r2SCAN predicts that NbTaMgBa3O9 (P3m1, #156) (at 600 K) has a lattice thermal conductivity of 2.8 W m-1 K-1, a lattice contribution to thermal conductivity in the isotopically pure limit of 2.8 W m-1 K-1, a lattice contribution to the thermal conductivity with 100 nm grains of 2.4 W m-1 K-1, a phonon thermal diffusivity D_ph of 0.98 mm²/s, a volumetric heat capacity at constant volume of 2.84 MJ/(m³ K) and a specific-heat-weighted anharmonic phonon linewidth in percent of frequency of 4.3.

r2SCAN gives SnAu3Mg (Pmmn, #59) a Bader partial charge averaged over Mg sites of 1.64 e, a Bader partial charge averaged over Au sites of -0.74 e and a Bader partial charge averaged over Sn sites of 0.59 e.

r2SCAN+rVV10 with HSE06 band edges gives lithium at the cadmium position (Li_Cd) in ordered Mg0.125Cd0.875Te (F-43m, #216) (site 24g at 0.0 0.25 0.25, in the growth that favours it most) an E_form at the VBM (q = +1) of 1.26 eV, an E_form at the VBM (q = 0) of 1.01 eV and an E_form at the VBM (q = -1) of 1.10 eV.

r2SCAN with HSE06 band edges gives the TaB2/AlGaN2 (000-1) interface (remark: this method failed its lab check) an electron Schottky barrier of 1.83 eV and a hole Schottky barrier of 2.36 eV.

r2SCAN predicts that InZnHf (P-6m2, #187) has an electronic density of states N(E_F) with SO coupling of 0.32 per eV per atom.

LDA predicts that a neutral O vacancy in Zr4C3O (Cmmm) (32-atom cell) has a D(E) averaged from about 0.4 eV below to about 0.4 eV above E_F of 0.265 states/eV per atom.

r2SCAN gives CuSbS (Pmn21) a CIE L* of 76, a redness (a*) of -1, a b* (CIELAB color) of 3 and a chroma (C*_ab) of 3.

Stillinger-Weber (force field) gives ordered Hg0.4Zn0.6S0.4Te0.6 (Imm2, #44) (+2% uniaxial strain along [100]) a lowest optical-branch frequency at the BZ center (negative for an imaginary mode) of 39.06 1/cm.

r2SCAN gives AlPt5Fe4 (P4/mmm, #123) an unscreened intraband plasma energy of 5.91 eV, a minimum Drude plasma frequency over polarization directions of 5.54 eV, a lowest plasmon energy of 22.21 eV, a solar absorptivity of the opaque material of 38 %, a luminous transmittance of a 10 nm thick film of 18 % and a bandwidth of hyperbolic dispersion of 0.00 eV.

r2SCAN gives Pd2BaSi4 (I4/mmm, #139) an ε_2^inter(3 eV) of 7.1 and an ε_2^inter(5 eV) of 7.1.

r2SCAN predicts that Ca5Al2Bi (I4/mcm) has a modulus of elasticity in shear of 19.8 GPa, a Young's modulus of elasticity of 49.0 GPa, a Poisson's ratio of 0.24, a ρ_calc of 3.07 g/cm3, a bulk modulus (K) of 30.7 GPa and a universal elastic anisotropy (A_U) of 0.91.

r2SCAN with HSE06 band edges predicts that magnesium at the aluminum position (Mg_Al) in BaAlBO3F2 (P-62c, #190) has an E_ZPL (electron capture, initial charge 0) of 6.09 eV, a Franck–Condon relaxation energy on electron trapping by the 0 charge state of 1.57 eV, a mean phonon energy ħω for electron capture at q = 0 of 84 meV, a Huang–Rhys factor (lower bound) for electron capture in the 0 charge state of 18.6, a classical NMP barrier (e⁻ capture, initial charge state 0) of 3.26 eV and a PL peak position for radiative electron capture by the 0 charge state of 4.52 eV.

r2SCAN predicts that Ga3Cu2NiZrSc2 (Amm2, #38) has a ρ_calc of 6.696 g/cm3, an average nearest-neighbor distance of 2.590 angstrom, a unit-cell parameter a of 3.451 angstrom, a unit-cell edge length b of 12.03 angstrom, a unit cell dimension c of 6.883 angstrom and a Ga–neighbour distance averaged over the 12 closest atoms of 2.844 angstrom.

HSE06 + SOC gives holes in MgHfN2 (I41/amd) a max. power factor/τ (T = 300 K) of 6.5 ×10¹⁰ W/(m K² s), a max. power factor/τ (T = 600 K) of 24 ×10¹⁰ W/(m K² s) and a max. power factor/τ (T = 900 K) of 50 ×10¹⁰ W/(m K² s).

SCAN predicts that tongbaite (Cr3C2) has a μ_spin(Cr) of 1.53 Bohr magnetons and a μ_spin(C) of 0.08 Bohr magnetons.

r2SCAN+rVV10 gives BiScCa (I4/mmm, #139) (remark: the magnetic order is undecided) a net spin moment of 0.26 μ_B/atom.

HSE06 gives PuBr2Cl5 (C2/m, #12) a computed E_g^dir of 1.07 eV.

a dielectric-dependent hybrid + SOC predicts that the Ba0.5Ca0.5ZrO3/SrHfO3 heterojunction, pseudomorphic on KTaO3(001) has a valence band offset (Ba0.5Ca0.5ZrO3 relative to SrHfO3) of -0.030 eV, a computed E_g(Ba0.5Ca0.5ZrO3) of 5.471 eV and a computed E_g(SrHfO3) of 6.313 eV.

r2SCAN shifted to the HSE06 gap predicts that ZnTiSb(PO4)3 (R3c) has a static refractive index n(0) of 1.94, an electronic contribution to the dielectric constant of 3.76, a real part of the complex refractive index at 589 nm of 2.07, a long-wavelength birefringence of 0.060, an optical anisotropy Δn (589 nm) of 0.226 and a threshold energy for direct absorption of 1 per micrometer of 2.41 eV.

r2SCAN gives Sc11Ir4 (Fm-3m) a 400–700 nm absorption cross section per volume of a sphere in water in the small-particle limit of 12 μm²/μm³ and a 700–1350 nm absorption cross section per volume of a sphere in water in the small-particle limit of 5.9 μm²/μm³.

r2SCAN gives GaPd3Ba3 (C2/m, #12) a mean Ba Bader volume of 30.2 Å3, a mean Pd Bader volume of 31.5 Å3 and a mean Ga Bader volume of 20.5 Å3.

r2SCAN shifted to the HSE06 gap predicts that UAl2O6 (C2/m, #12) has a threshold energy for direct absorption of 1 per micrometer of 3.41 eV, a computed absorption onset relative to the band gap of 0.24 eV, a threshold energy for direct absorption of 10 per micrometer of 3.63 eV, a direct-transition absorption coefficient α(589 nm) of 0.00 per μm and a η_max of an ideal 0.5 μm thick solar cell (direct transitions only) of 1.5 %.

r2SCAN shifted to the HSE06 gap gives ReCaBa2O6 (P-1, #2) a computed absorption onset relative to the band gap of 0.10 eV, a threshold energy for direct absorption of 10 per micrometer of 1.33 eV, a direct-transition absorption coefficient α(589 nm) of 35 per μm and a η_max of an ideal 0.5 μm thick solar cell (direct transitions only) of 25.7 %.

r2SCAN gives NbTa14Zr (Cmmm, #65) a CIE L* of 70, a redness (a*) of 16, a b* (CIELAB color) of -1 and a chroma (C*_ab) of 16.